Computed values

Crystal  Symmetry  Functional  Result  lab value
monoclinic B2Co2Nd  P2_1/c  r2SCAN  theoretical density 7.56 g cm⁻³  -
rhombohedral CoPd2Pt4  R3m  MACE-MPA-0 (machine-learned potential)  G_VRH 64.81 GPa; Hill Young's modulus EH 177.0 GPa; C11 342.8 GPa; C12 177.7 GPa; C13 153.1 GPa; C33 323.3 GPa  -
monoclinic C18H12  P2_1/c  r²SCAN+rVV10  energy above the convex hull 199 meV/atom; crystal binding energy relative to isolated atoms 5.49 eV/atom; theoretical density 1.33 g cm⁻³  -
CuI  P4/nmm  r²SCAN+rVV10  energy above the convex hull 27 meV/atom; crystal binding energy relative to isolated atoms 2.96 eV/atom; theoretical density 6.06 g cm⁻³; ΔEf with SOC -0.153 eV/atom  CuI (F-43m): cohesive energy = 2.65 eV per atom; CuI (marshite, F-43m): density = 5.68 g/cm³ (measured specific gravity), formation enthalpy = -67.8 kJ/mol, or -0.351 eV/atom (298 K)